Calculated properties

DFT (r2SCAN) predicts that Ni7Pt5 (space group Pmmm) has an E above hull of 36 meV per atom, an energy of cohesion of 5.16 eV atom⁻¹, a density of states at the Fermi energy of 1.07 per eV per atom, a bare electronic specific heat coefficient γ of 30.4 mJ/(mol K²), a volumetric mass density of 15 g/cm^3 and a spin-orbit-corrected formation energy per atom of -0.075 eV atom⁻¹. DFT (r2SCAN) predicts that AgCo5Se8 (space group Cm) has an E above hull of 60 meV per atom, an energy of cohesion of 3.59 eV atom⁻¹, a density of states at the Fermi energy of 0.22 per eV per atom, a bare electronic specific heat coefficient γ of 7.4 mJ/(mol K²) and a volumetric mass density of 6.73 g/cm^3. DFT (r2SCAN) gives Ni2GeP (space group Pnma) an E above hull of 12 meV per atom, an energy of cohesion of 4.52 eV atom⁻¹, a density of states at the Fermi energy of 0.30 per eV per atom, a bare electronic specific heat coefficient γ of 2.80 mJ/(mol K²) and a volumetric mass density of 7.06 g/cm^3. DFT (r2SCAN) gives Mg3PdGa3 (space group C2/m) an E above hull of 11 meV per atom, an energy of cohesion of 2.88 eV atom⁻¹, a density of states at the Fermi energy of 0.25 per eV per atom, a bare electronic specific heat coefficient γ of 4.06 mJ/(mol K²) and a volumetric mass density of 5.14 g/cm^3. DFT (r2SCAN) gives La2IrPt3Al4 (space group P-4m2) an E above hull of 9 meV per atom, an energy of cohesion of 5.79 eV atom⁻¹, a density of states at the Fermi energy of 0.69 per eV per atom, a bare electronic specific heat coefficient γ of 16.3 mJ/(mol K²), a volumetric mass density of 10.04 g/cm^3 and a spin-orbit-corrected formation energy per atom of -1.145 eV atom⁻¹. DFT (r2SCAN) gives Ba4YSn3O12 (space group Im-3m) an E above hull of 22 meV per atom, an energy of cohesion of 5.42 eV atom⁻¹, a density of states at the Fermi energy of 0.37 per eV per atom, a bare electronic specific heat coefficient γ of 17.6 mJ/(mol K²), a volumetric mass density of 6.62 g/cm^3 and a spin-orbit-corrected formation energy per atom of -2.612 eV atom⁻¹. DFT (r2SCAN) gives FeCoPd4 (space group P4/mmm) an E above hull of 30 meV per atom, an energy of cohesion of 4.39 eV atom⁻¹, a density of states at the Fermi energy of 0.61 per eV per atom, a bare electronic specific heat coefficient γ of 8.64 mJ/(mol K²) and a volumetric mass density of 10.7 g/cm^3. DFT (r2SCAN) predicts that Ir5Ga (space group Cmmm) has an E above hull of 81 meV per atom, an energy of cohesion of 6.48 eV atom⁻¹, a density of states at the Fermi energy of 0.84 per eV per atom, a bare electronic specific heat coefficient γ of 11.82 mJ/(mol K²), a volumetric mass density of 20.05 g/cm^3 and a spin-orbit-corrected formation energy per atom of -0.066 eV atom⁻¹. DFT (r2SCAN) gives AcCm3N4 (space group Amm2) an E above hull of 52 meV per atom, an energy of cohesion of 5.70 eV atom⁻¹, a density of states at the Fermi energy of 0.02 per eV per atom, a bare electronic specific heat coefficient γ of 0.06 ×10⁻⁴ k_B/K per atom, a volumetric mass density of 12.23 g/cm^3 and a net magnetisation of 21 μB per formula unit. DFT (r2SCAN) gives Na3Hg2PdO6 (space group C2/m) an E above hull of 72 meV per atom, an energy of cohesion of 3.02 eV atom⁻¹, a density of states at the Fermi energy of 0.17 per eV per atom, a bare electronic specific heat coefficient γ of 4.8 mJ/(mol K²), a volumetric mass density of 7.30 g/cm^3 and a spin-orbit-corrected formation energy per atom of -0.910 eV atom⁻¹. DFT (r2SCAN) gives Ba2Ga3Al6 (space group P-62m) an E above hull of 56 meV per atom, an energy of cohesion of 3.41 eV atom⁻¹, a density of states at the Fermi energy of 0.30 per eV per atom, a bare electronic specific heat coefficient γ of 7.7 mJ/(mol K²) and a volumetric mass density of 4.34 g/cm^3. DFT (r2SCAN) gives PdSnTe (space group Pbca) an E above hull of 0.0 meV per atom, an energy of cohesion of 3.66 eV atom⁻¹, a density of states at the Fermi energy of 0.16 per eV per atom, a bare electronic specific heat coefficient γ of 1.11 mJ/(mol K²), a volumetric mass density of 8.14 g/cm^3 and a spin-orbit-corrected formation energy per atom of -0.442 eV atom⁻¹.